According to r2SCAN+rVV10, Li3Pb2Lu3Te8 (R-3m) has a net magnetic moment of 0.00 μB/formula unit.
At the r2SCAN+rVV10 level, orthorhombic Bi₂GeS₅ (Cmc2₁, no. 36) shows a net magnetic moment of 0.00 μB/formula unit.
At the r²SCAN level, YCuAl (P-62m) shows a net magnetic moment of 0.00 μB/formula unit.
According to r²SCAN, tetragonal ThRhSi (I4₁md, no. 109) has a net magnetic moment of 0.00 μB/formula unit.
According to PBEsol, Mg3CuO4 (C2/m) (remark: other calculations of this phase find no net moment) has a net magnetic moment of 1.00 μB/formula unit.
At the rVV10 level, trigonal VSn₃SSe₇ (P3m1, no. 156) (remark: another spin order may be lower) shows a net magnetic moment of 1.19 μB/formula unit.
At the r²SCAN level, Y16Zr15TiO56 (R-3m) shows a net magnetic moment of 0.00 μB/formula unit.
According to LDA, tetragonal Sr₂RuNbO₆ (I4/m, no. 87) has a net magnetic moment of 0.80 μB/formula unit.